[r2SCAN with HSE06 band edges] La3CuSiS7 (P63), Si vacancy, in the growth that favours it most (remark: further charges may be stable): defect formation energy of the +2 charge state for EF at the valence band edge = 0.17 eV, defect formation energy of the +1 charge state for EF at the valence band edge = 1.28 eV, defect formation energy of the 0 charge state for EF at the valence band edge = 2.06 eV, defect formation energy of the -1 charge state for EF at the valence band edge = 3.77 eV, defect formation energy of the -2 charge state for EF at the valence band edge = 4.72 eV, defect formation energy of the -3 charge state for EF at the valence band edge = 7.08 eV
[r2SCAN+rVV10] P-3m1 SnS2(0001) on P63/m Si3N4(0001): separation work = 0.555 J/m2, minimum distance across the interface d_min = 2.34 Å, interface dipole = -0.693 eV
[r2SCAN meta-GGA] HfRh5P (P4/mmm): modulus of rigidity (G) = 109 GPa, Young's modulus (Y) = 284 GPa, Poisson ratio = 0.30, calculated density = 11.8 g/cm^3, B = 241 GPa, universal anisotropy index A^U = 0.33
[r2SCAN meta-GGA] CeZn3As3 (Ama2): formation enthalpy = -0.69 eV atom⁻¹
[r2SCAN meta-GGA] ZnGeSiO₅ (Pcca, No. 54): calculated density = 4.51 g/cm^3, energy relative to competing phases = 91 meV atom⁻¹, cohesive energy per atom = 5.18 eV atom⁻¹
[r2SCAN+rVV10] a-In₆Ge₂₃Se₇₁ (at.%) (remark: a learned potential made the glass; this method failed its lab check; its conductivities tend to be low): Allen-Feldman thermal conductivity at room temperature = 0.140 W m-1 K-1, α(300 K) = 0.109 mm²/s
[r2SCAN+rVV10] Y8P3Te4S (R-3m): hyperbolic window width = 0.68 eV, ⟨ε2^inter⟩ (800–2500 nm) = 9.7
[r2SCAN + spin-orbit coupling] La₂Co₃Ni intermetallic (R3̄m, No. 166): orbital moment μL of Co for spins parallel to the c axis = 0.064 μ_B, lanthanum orbital moment m_orb for S ∥ a = -0.005 μ_B, cobalt orbital moment m_orb for S ∥ a = 0.063 μ_B
[r2SCAN+rVV10] sodium lanthanum cerium sulfide Na₃La₂CeS₆ (C2/m, No. 12): volume = 24.9 Å³/atom
[r2SCAN+rVV10] lanthanum iridium antimonide LaIrSb₂ (Cmmm, No. 65): elastic stiffness C44 = 104 GPa, elastic stiffness C55 = 13.4 GPa, elastic stiffness C66 = 20.3 GPa
[r2SCAN meta-GGA] TaVW₃ intermetallic (Cmcm, No. 63): first-neighbor distance r(V–W) = 2.68 Å, W–W nearest-neighbor distance = 2.73 Å, first-neighbor distance r(Ta–W) = 2.74 Å
[r2SCAN meta-GGA] NaSbBr₂F₄ (P4₂/m, No. 84), Mössbauer hyperfine parameters of 121Sb: antimony isomer shift referenced to InSb = 7.07 mm/s, e²qQ for Sb = 4.23 mm/s, principal component of the electric field gradient at the antimony site = -9.65 ×10²¹ V/m², electric field gradient asymmetry η at the antimony nucleus = 0.03
[r2SCAN meta-GGA] Ca3Sc2O6 (I4/mmm) (remark: without LO-TO splitting): highest phonon wavenumber at q = 0 (without LO–TO splitting) = 721 cm-1
[r2SCAN+rVV10] ordered Sn₂Se₀.₅S₂.₅ (C2/m, No. 12): bulk modulus B = 28 GPa
[HSE06+D3(BJ)] W₃MoS₃Se₅ (P3m1, No. 156), under 3 GPa pressure: lowest ω_opt(Γ) (< 0 if imaginary) = 27.88 cm-1
[r2SCAN+rVV10] barium copper sulfide Ba₂CuS₃ (Immm, No. 71): interband imaginary permittivity ε″ at 0.5 eV = 0.00, interband imaginary permittivity ε″ at 0.75 eV = 0.06, interband imaginary permittivity ε″ at 1 eV = 0.32, interband imaginary permittivity ε″ at 1.25 eV = 0.28, interband imaginary permittivity ε″ at 1.5 eV = 0.21, interband imaginary permittivity ε″ at 2 eV = 1.4